Simulation summary

r2SCAN + SOC run on Ba2Si (barium silicide) (space group Pnma, #62), mobile holes (h⁺) (remark: The undoped crystal's own electrons and holes change the coefficient by 10 μV/K or more up to 10¹⁸ per cm³ at 300 K, up to 10¹⁹ at 600 K and up to 10²⁰ at 900 K, and the second set's often at heavier doping and lower temperature too. Those values, of which some even have their sign reversed, hang on the gap, and on giving electrons and holes the same relaxation time. r2SCAN usually makes a gap too narrow. HSE06 gives these bands a gap of 0.32 eV) finished: peak thermoelectric power factor per relaxation time at 300 K for a thermopower magnitude of 100 μV/K or more = 3.9 ×10¹⁰ W/(m K² s)
TM run on Ba2Bi2O5 (barium bismuth oxide) (space group P4/mmm, #123) finished: atomic volume = 18.0 Å^3/atom
HSE run on BaLaCuS3 (barium lanthanum copper sulfide) (space group Pnma, #62) finished: electronic part of the relative permittivity (εel) = 6.07, refractive index n = 2.46, birefringence Δn = 0.045, reflectance in the transparent region below the gap = 0.179, electronic polarizability = 21.4 Å³ per formula unit
GAM run on Ti-Pt-In compound TiPt2In (space group Fm-3m, #225), lattice parameters set to TiNi2In values finished: lowest zone-center optical phonon frequency (negative if imaginary) = 117.4 cm⁻¹